Computed values

C7H15NO5 in P2_1; r²SCAN+rVV10; electron effective mass me* along the a direction 1.6 m_0; electron effective mass me* along the b direction 5.4 m_0
Sr3ScP3 in P21/c; r²SCAN+rVV10; electron effective mass me* along the b direction 1.4 m_0; electron effective mass me* at 8° from c 1.8 m_0; electron effective mass at 8° from the normal to the bc plane 3.4 m_0